When monoclinic Cu2SiS3 (P21/c, No. 14) is calculated with PBEsol, quasi-harmonic to first order, the PBEsol linear thermal expansion coefficient along the c axis at 300 K is 17.6 ppm/K.